Computed values

| formula | space group | experimental value | theory | remark | heat of formation [eV atom⁻¹] |
|---|---|---|---|---|---|
| MnIr$_2$Al$_4$ | R-3m, No. 166 | - | SOGGA | - | -0.66 |
| In$_3$Ga$_2$Sb$_4$As | I-4m2, No. 119 | - | LDA | doubtful: it includes the strain energy of another functional's geometry | -0.10 |
| Ba3Sr2Ir | C2/c | - | r2SCAN+rVV10 | - | -0.10 |
| La$_2$Lu$_4$CuAg | I4mm, No. 107 | - | r2SCAN+SOC | - | -0.06 |
| Sc$_5$Mn$_2$Al$_4$ | Pbam, No. 55 | - | r²SCAN | - | -0.33 |
| Ag$_{12}$NiIn$_3$ | P4/mmm, No. 123 | - | GGA-PBEsol | - | 0.00 |
| Ba$_5$Pt$_2$Sn | I4/mcm, No. 140 | - | r²SCAN | - | -0.76 |
| C$_7$H$_{11}$N$_3$O$_2$S | P-1, No. 2 | - | r2SCAN+rVV10 | - | -0.25 |
| BaSe3 | P-421m | - | r2SCAN+rVV10 | - | -1.27 |
| Na3P | Pm-3m | Na3P (Na3As type, P63/mmc): formation enthalpy -0.347 eV/atom | GGA-PBEsol | - | -0.20 |
| triiron tetraselenide | P-1, No. 2 | Fe3Se4 (C2/m): formation enthalpy -212.2 kJ/mol | r²SCAN | - | -0.31 |
| YGe$_3$N$_5$ | P2$_1$/c, No. 14 | - | r²SCAN | - | -0.58 |